Simulation summary

Formula	Space group	Case	Theory	Remark	Result	observed
Y4Sb3As	Pm-3m	-	DFT-r2SCAN	-	directionally averaged linear coefficient of thermal expansion (CTE) at 300 K 11.11 ppm/K; Grüneisen γ(300 K) 1.599; heat capacity at 300 K under constant pressure 195.68 J/(mol K); entropy at 298.15 K 307.52 J/(mol K)	-
Li4Al3Ge3O12Br	P-43n	-	DFT-r2SCAN	-	phonon entropy at 50 K 30 J/(mol K); phonon entropy at 100 K 99 J/(mol K); phonon entropy at 200 K 258 J/(mol K); phonon entropy at 298 K 400 J/(mol K); phonon entropy at 600 K 724 J/(mol K); phonon entropy at 1000 K 998 J/(mol K)	-
ScV2B6	P6/mmm	-	DFT-r2SCAN	-	energy above the convex hull 25 meV per atom; energy of cohesion 6.44 eV per atom; DOS(EF) 0.24 per eV per atom; γ_band 5.13 mJ/(mol K²); crystal density 4.60 g cm⁻³	-
trigonal VCrGaC	#164	-	DFT-r2SCAN	-	energy above the convex hull 32 meV per atom; energy of cohesion 4.99 eV per atom; DOS(EF) 0.51 per eV per atom; γ_band 4.80 mJ/(mol K²); crystal density 6.55 g cm⁻³	-
monoclinic Ba6Te3SI2	#12	-	r2SCAN+rVV10	-	energy above the convex hull 25 meV per atom; energy of cohesion 4.23 eV per atom; DOS(EF) 0.36 per eV per atom; γ_band 10.1 mJ/(mol K²); crystal density 5.10 g cm⁻³; formation energy with SOC -1.990 eV per atom	-
orthorhombic BiNiSe	#31	-	DFT-r2SCAN	-	energy above the convex hull 12 meV per atom; energy of cohesion 3.40 eV per atom; DOS(EF) 0.48 per eV per atom; γ_band 3.39 mJ/(mol K²); crystal density 9.22 g cm⁻³; formation energy with SOC -0.219 eV per atom	-
triclinic PtIn2GeS5	#2	-	PET-MAD, harmonic, on a structure that the potential relaxed and DFT didn't	-	edge ratio ν_high/ν_low of the lowest-lying vibrational band gap predicted by an ML potential (1 for a gapless spectrum) 1.02; MLIP zero-point energy E_ZPE 37.7 meV per atom; vibrational entropy at 298 K from a machine-learning potential 276.3 J/(mol K)	-
rock-salt SnTe	Fm-3m	-	r2SCAN+rVV10	-	energy above the convex hull 0.0 meV per atom; energy of cohesion 3.27 eV per atom; DOS(EF) 0.002 per eV per atom; γ_band 0.012 mJ/(mol K²); crystal density 6.46 g cm⁻³; formation energy with SOC -0.270 eV per atom	cohesive energy 568 kJ/mol (heats of formation), density 6.45 g/cm³ (cubic), formation enthalpy -14.5 kcal/mol (298 K)
a-Fe–V–P–C (67.5 at.% Fe, 7.5 at.% V, 15 at.% P and 10 at.% C)	-	-	DFT-r2SCAN	a learned potential made the glass	S_vib at T = 300 K 3.16 k_B per atom; E_ZPE 45.9 meV per atom	-
Pd4Ni2Si7Ge	Cm	-	PBEsol+DMFT	-	Sommerfeld parameter γ 9.38 mJ/(mol K²)	-
orthorhombic Nb2C	#58	-	PBEsol+DMFT	-	Sommerfeld parameter γ 3.552 mJ/(mol K²)	NbC0.5 (alloy, orthorhombic): Sommerfeld coefficient 0.839 mJ/(mol K²)
orthorhombic MgFeSiO4	#62	-	r2SCAN+U	-	constant-volume heat capacity at 50 K 9.8 J/(mol K); constant-volume heat capacity at 100 K 41.3 J/(mol K); constant-volume heat capacity at 200 K 91.7 J/(mol K); constant-volume heat capacity at 298 K 121.1 J/(mol K); constant-volume heat capacity at 600 K 156.1 J/(mol K); constant-volume heat capacity at 1000 K 167.3 J/(mol K)	-
orthorhombic NiCu6Sn	#59	-	PET-MAD, harmonic, at constant volume, on a structure that the potential relaxed and DFT didn't	-	lattice specific heat Cv at 298 K (harmonic phonons, ML potential) 188.8 J/(mol K)	-
non-crystalline hafnium barium zirconium oxide (Ba/(Hf+Ba+Zr) = 0.35, Zr/(Hf+Ba+Zr) = 0.12)	-	-	r2SCAN+rVV10	a learned potential made the glass	S_vib at T = 300 K 2.91 k_B per atom; E_ZPE 59.1 meV per atom	-
amorphous Sn52Si26Zn22 oxide	-	-	r2SCAN+rVV10	a learned potential made the glass	S_vib at T = 300 K 2.27 k_B per atom; E_ZPE 76.8 meV per atom	-
hexagonal PdNiP	#189	lattice fixed to that of PdNiAs	PBEsol+DMFT	-	Sommerfeld parameter γ 5.589 mJ/(mol K²)	-